Simulation summary

* Co3Au3Sn2 [Pm]: GGA-PBEsol theoretical density 13.40 g cm⁻³, avg. NN distance r_NN 2.608 Å, unit-cell parameter a 5.331 Å, b-axis length 4.256 Å, unit cell dimension c 5.491 Å, angle β between the conventional lattice vectors a and c 91.36 degrees